Calculated properties

1. Ti4Cr2In2N5 (P-3m1, #164): r2SCAN cell volume V 153.1 Å³, number of atoms in the cell 13
2. Pt3Ca4 (P4/mmm, #123): PBEsol cell volume V 162.9 Å³, number of formula units Z 1, volume per atom 23.27 Å³
3. CrF6 (chromium hexafluoride) (R-3, #148): r2SCAN+rVV10 (remark: doubtful: two programs disagree under rev-vdW-DF2) cell volume V (hexagonal axes) 245.6 Å³, number of atoms in the cell 21
4. GaAlP2 (P3m1): PET-OMat-S+D3(BJ) (machine-learned potential) cell volume V (4 atoms) 80.94 Å³, volume per atom 20.23 Å³
5. InSbTe3 (C2/m, #12): PBE+D3(BJ) cell volume V (20 atoms) 616.0 Å³
6. Au7Cr (P4/mmm, #123): PET-OMat-S (machine-learned potential) cell volume V 141.0 Å³, number of formula units Z 1
7. trirutile cobalt tantalate: r2SCAN cell volume V (Z = 2) 206.0 Å³
8. β-magnesium silver antimonide: SCAN+rVV10 cell volume V 130.3 Å³, number of formula units Z 2
9. cubic lanthanum ferrite (Pm-3m, #221): LAK (remark: doubtful) cell volume V 61.93 Å³, number of formula units Z 1, volume per atom 12.39 Å³
10. PtSrSi2Ge (I4mm, #107): PBEsol cell volume V (Z = 2) 188.7 Å³
11. AuAg3Se2 (R-3m, #166): LDA (remark: doubtful: it relaxed to a cell whose proportions differ from the given one's by over 8%) cell volume V (hexagonal axes, 18 atoms) 495.7 Å³
12. Bi2LuYO8 (C2, #5): SevenNet-0 (machine-learned potential) cell volume V (Z = 2) 322.9 Å³